{"formula": "LiYSiO4", "sg": "P21/c", "case": "(001) surface, ending in half a plane of O over O, from the bulk band edges", "xc": "DFT-r2SCAN", "surface EA [eV]": 1.94}
{"formula": "monoclinic Ba2Pd6InSn", "sg": "C2/m", "xc": "DFT-r2SCAN", "imaginary part of the interband dielectric function at 0.5 eV": 41, "imaginary part of the interband dielectric function at 0.75 eV": 33, "imaginary part of the interband dielectric function at 1 eV": 23, "imaginary part of the interband dielectric function at 1.25 eV": 18, "imaginary part of the interband dielectric function at 1.5 eV": 18, "imaginary part of the interband dielectric function at 2 eV": 19}
{"formula": "orthorhombic TlAgTe(001) on a trigonal HfS2(0001) substrate", "xc": "r2SCAN+rVV10", "work of separation W_sep [J m⁻²]": 0.28, "minimum interfacial distance [Å]": 3.20, "interface dipole barrier [eV]": -0.93}
{"formula": "orthorhombic BaZnCl4", "sg": "Pnna", "xc": "r2SCAN+rVV10", "V_zz at the Ba nucleus [×10²¹ V/m²]": -1.87, "η of the EFG at Ba": 0.79, "Ba quadrupolar coupling constant C_Q (absolute value) [MHz]": 10.7, "highest Ba NQR frequency [MHz]": 5.87, "V_zz at the Zn nucleus [×10²¹ V/m²]": -1.61, "η of the EFG at Zn": 0.26}